DFT results

hexagonal Fe6SnSb [P-6m2] was studied in r2SCAN meta-GGA, where its unit cell volume (8 atoms) equals 113.8 Å³.
cubic BaBi3 [Pm-3m] was studied in GGA-PBEsol, where its unit cell volume (4 atoms) equals 129.4 Å³ and its volume per atom equals 32.35 Å³.
cubic MgHfCoGa [F-43m] was studied in DFT-LDA, where its unit cell volume (Z = 4) equals 240.6 Å³.
trigonal Pt3SSe5 [P3m1] was studied in rev-vdW-DF2, where its unit cell volume equals 180.4 Å³ and its number of atoms in the cell equals 9.
Within PET-OMAD-S (machine-learned potential), orthorhombic Ta6V2Pt [Immm] is found to have a unit cell volume of 294.6 Å³, a number of formula units Z of 2 and a volume per atom of 16.36 Å³.
Within r2SCAN meta-GGA, spinel CuIn5S8 is found to have a unit cell volume (Z = 4) of 1235 Å³ and a volume per atom of 22.06 Å³.
Within GGA-PBEsol, orthorhombic Co5Pt6Cu [Cmmm] is found to have a unit cell volume of 312.5 Å³, a number of formula units Z of 2 and a volume per atom of 13.02 Å³.
NbRu2RhAl2 [P4mm] was studied in r2SCAN meta-GGA, where its unit cell volume equals 85.23 Å³ and its number of atoms in the cell equals 6.
Within GGA-PBE, trigonal WCrN2 [P3m1] is found to have a unit cell volume of 44.92 Å³ and a number of atoms in the cell of 4.
Within HSE06 hybrid DFT, cubic Ga4AsP3 [P-43m] is found to have a unit cell volume (8 atoms) of 167.9 Å³.
Within GGA-PBE, orthorhombic YNiAl4 [Cmcm] is found to have a unit cell volume of 414.7 Å³ and a number of formula units Z of 4.
tetragonal BaAc5Sb2Te4 [P4/mmm] was studied in r²SCAN+rVV10, where its unit cell volume equals 460.7 Å³ and its number of formula units Z equals 1.
triclinic Y2Zr5O13 [P1] was studied in r2SCAN meta-GGA, where its unit cell volume (20 atoms) equals 240.6 Å³.
cubic MgPtSi [F-43m] was studied in PET-OMAD-S (machine-learned potential), where its unit cell volume equals 207.7 Å³ and its number of formula units Z equals 4.
Within r2SCAN meta-GGA, MnAl3 [Pnma] is found to have a unit cell volume (Z = 4) of 232.5 Å³.
Within PET-MAD-S 1.6 (machine-learned potential), orthorhombic Y2ZrNb [Pmm2] (remark: doubtful: it relaxed to a cell whose proportions differ from the given one's by over 8%) is found to have a unit cell volume (4 atoms) of 103.2 Å³.
TaW5Cr [Fmm2] was studied in r2SCAN meta-GGA, where its unit cell volume equals 436.3 Å³ and its number of atoms in the cell equals 28.
Within GGA-PBEsol, VZnAs [C2] is found to have a unit cell volume of 253.8 Å³ and a number of formula units Z of 6.
Within r2SCAN meta-GGA, La3Ce4Th4 [I4/mmm] is found to have a unit cell volume of 674.7 Å³ and a number of formula units Z of 2.
Within r2SCAN meta-GGA, LiSrH2I [Cmcm] is found to have a unit cell volume of 401.2 Å³ and a number of atoms in the cell of 20.
trigonal HgGeB4C16N16 [P-3m1] was studied in HSE06+D3, where its unit cell volume equals 624.7 Å³ and its number of formula units Z equals 1.
Within r²SCAN-L, orthorhombic PdB [Cmcm] (remark: doubtful: it relaxed to a cell whose proportions differ from the given one's by over 8%) is found to have a unit cell volume of 86.83 Å³ and a number of formula units Z of 4.
tetragonal NaCa2BiO [P4/mmm] was studied in r2SCAN meta-GGA, where its unit cell volume equals 109.2 Å³ and its number of formula units Z equals 1.
cubic Fe10AlB3 [Fm-3m] was studied in r2SCAN meta-GGA, where its unit cell volume (Z = 8) equals 1204 Å³ and its volume per atom equals 10.75 Å³.